First-principles data

With r²SCAN, we obtain for disilver trioxide in Fdd2, No. 43 an average total dielectric constant (electronic + ionic) of 13.0, a mean energy ⟨ħω⟩ of the polar phonon modes of 62 meV and an average phonon energy of 42 meV.

Calculations on copper aluminum telluride in I-42d, No. 122 with r²SCAN yield an average total dielectric constant (electronic + ionic) of 10.1, a mean energy ⟨ħω⟩ of the polar phonon modes of 36 meV and an average phonon energy of 20 meV.